1. rhombohedral AgSe9Zn8 (#160), distant pair: HSE06 (remark: doubtful: it includes the strain energy of another functional's geometry) defect pairing energy (negative when pairing is favourable) -0.144 eV
2. TiCo7Al8 (I4/mmm), close pair: BEEF-vdW (remark: doubtful: it includes the strain energy of another functional's geometry) defect pairing energy (negative when pairing is favourable) -0.295 eV
3. monoclinic TaTi4W13 (#8), distant pair: r2SCAN (remark: doubtful: the reference from which the result counts may be unsound) defect pairing energy (negative when pairing is favourable) 0.048 eV